DFT results

Crystal, Space group, Functional, Result
tetragonal Ag3MgBa2As4, P-4m2, r2SCAN meta-GGA, unscreened plasma energy of the conduction electrons 3.85 eV; unscreened plasma energy (minimum over polarisation directions) 0.49 eV; lowest bulk plasmon energy 11.87 eV; absorptance averaged over the solar spectrum in the opaque limit 57 %; VLT (10 nm film) 40 %; spectral width of the hyperbolic regime 1.00 eV
hexagonal GaZnHf, P-6m2, r2SCAN meta-GGA, unscreened plasma energy of the conduction electrons 4.36 eV; unscreened plasma energy (minimum over polarisation directions) 3.43 eV; lowest bulk plasmon energy 16.38 eV; absorptance averaged over the solar spectrum in the opaque limit 48 %; VLT (10 nm film) 25 %; spectral width of the hyperbolic regime 0.00 eV
rhombohedral PtPdLa2, R-3m, r2SCAN meta-GGA, unscreened plasma energy of the conduction electrons 4.62 eV; unscreened plasma energy (minimum over polarisation directions) 4.52 eV; lowest bulk plasmon energy 11.02 eV; −ε_1/ε_2 at 633 nm 1.3; absorptance averaged over the solar spectrum in the opaque limit 42 %; VLT (10 nm film) 45 %
tetragonal Mo4WTa5, P4/mmm, r2SCAN meta-GGA, unscreened plasma energy of the conduction electrons 7.66 eV; unscreened plasma energy (minimum over polarisation directions) 7.23 eV; lowest bulk plasmon energy 14.94 eV; −ε_1/ε_2 at 633 nm 0.19; absorptance averaged over the solar spectrum in the opaque limit 34 %; VLT (10 nm film) 27 %